Compound; Symmetry; System; Functional; Remark; Result
GaCaN; P4/nmm, No. 129; dilute Si impurity; r2SCAN meta-GGA; it replaces Ga; "enthalpy of solution at saturation 1.84 eV; solute-induced volume change -3.2 Å³ per solute atom"
CsCl-type ruthenium aluminide; -; dilute Bi impurity; r2SCAN meta-GGA; it replaces Al; "enthalpy of solution at saturation 1.61 eV; solute-induced volume change 10.2 Å³ per solute atom; strongest solute–vacancy binding energy among neighboring sites 0.54 eV"
YMg2Cu9; P63/mmc; dilute S solute; r2SCAN meta-GGA; it replaces Cu; "enthalpy of solution at saturation 2.11 eV; solute-induced volume change 1.9 Å³ per solute atom"
Ni20Ga3B6; Fm-3m; dilute Hf solute; r2SCAN meta-GGA; it replaces Ga; "enthalpy of solution at saturation 0.01 eV; solute-induced volume change 4.6 Å³ per solute atom"
1T-titanium diselenide; P-3m1, No. 164; dilute Cu impurity; r2SCAN+rVV10; it replaces Ti; "enthalpy of solution at saturation 1.17 eV; solute-induced volume change -1.9 Å³ per solute atom; magnetic moment of the solute atom 0.3 μB"
W7Ta; Im-3m, No. 229; dilute Al impurity; r2SCAN meta-GGA; it replaces W; "enthalpy of solution at saturation 0.67 eV; solute-induced volume change -1.1 Å³ per solute atom"
beta-zirconium monosilicide; -; dilute Co impurity; r2SCAN meta-GGA; it replaces Si; "enthalpy of solution at saturation 0.59 eV; solute-induced volume change 0.7 Å³ per solute atom; magnetic moment of the solute atom 1.3 μB"
SnCu3; P6_3/mmc, No. 194; dilute Sc impurity; r2SCAN meta-GGA; it replaces Sn; "enthalpy of solution at saturation 1.25 eV; solute-induced volume change 0.4 Å³ per solute atom"
Cr5Si3; I4/mcm, No. 140; dilute B incorporated on the Si sublattice; r2SCAN meta-GGA; -; "enthalpy of solution at saturation 0.52 eV; solute-induced volume change -8.2 Å³ per solute atom"